Y₃BiO₇ (Cmcm, orthorhombic) | DFT (r2SCAN) | energy above hull 11 meV/atom | cohesive energy 6.12 eV/atom | density 6.42 g/cm³ | formation energy with spin-orbit coupling -2.944 eV/atom